DFT results

| formula | symmetry | theory | remark | heat of formation [eV per atom] | experiment |
|---|---|---|---|---|---|
| hexagonal lanthanum nickel iodide La2Ni2I | No. 187 | r2SCAN meta-GGA | - | -0.83 | - |
| tetragonal Mg-Cu-In compound MgCu5In2 | No. 123 | r2SCAN meta-GGA | - | -0.03 | - |
| trigonal SSe8Sn5Te | No. 156 | DFT-LDA | doubtful: it includes the strain energy of another functional's geometry | -0.30 | - |
| rhombohedral BrCa4IP2 | No. 166 | DFT (PBEsol) | - | -1.57 | - |
| monoclinic InS2Sb3Se2Te2 | No. 8 | r2SCAN+D3(BJ)+SOC | doubtful: it includes the strain energy of another functional's geometry | -0.34 | - |
| rhombohedral AlAsGa4Sb4 | No. 160 | OFR2 | doubtful: it includes the strain energy of another functional's geometry | -0.21 | - |
| tetragonal KPaSSe2 | No. 123 | r2SCAN+rVV10 | - | -1.61 | - |
| orthorhombic zinc vanadium nitride Zn2VN3 | No. 36 | r2SCAN meta-GGA | - | -0.59 | - |
| PtCu6 | I4/mmm | DFT (PBEsol) | - | -0.03 | - |
| trigonal Al4AsSb3 | No. 156 | DFT-LDA | - | -0.20 | - |
| orthorhombic niobium tungsten titanium oxide Nb2WTiO8 | No. 65 | r2SCAN+D3(BJ)-ATM | doubtful: it includes the strain energy of another functional's geometry | -2.71 | - |
| monoclinic Ca2O11P3V | No. 14 | r2SCAN+U | - | -2.92 | - |
| rhombohedral N4Na3O12Rb | No. 155 | r2SCAN meta-GGA | - | -0.99 | - |
| CaTi2Ir3 | P4/mmm | PET-MAD-S 1.6 (machine-learned potential) | - | -0.86 | - |
| KNaZnTe2 | I-4m2 | DFT-LDA | - | -0.68 | - |
| triclinic rubidium potassium plutonium iodide RbK2PuI8 | No. 2 | r2SCAN+U | - | -1.32 | - |
| monoclinic Br2IMnRb | No. 11 | r2SCAN+U+rVV10 | - | -1.40 | - |
| monoclinic GeNa2Se4Zn | No. 7 | DFT (PBEsol) | - | -0.69 | - |
| orthorhombic Ti-Mo-Sn compound TiMo2Sn | No. 40 | r2SCAN meta-GGA | - | -0.18 | - |
| tetragonal BCu2GaO4 | No. 82 | HSE06 hybrid DFT | - | -1.46 | - |
| tetragonal BiBrO | No. 129 | WC | doubtful: it includes the strain energy of another functional's geometry | -1.24 | formation enthalpy = -297 kJ/mol |
| hexagonal FLaSe | No. 194 | r2SCAN+rVV10 | - | -3.25 | - |
| rhombohedral B8C4Hf7Sc | No. 160 | r2SCAN meta-GGA | - | -1.02 | - |
| orthorhombic GePdSe | No. 29 | r2SCAN meta-GGA | - | -0.44 | - |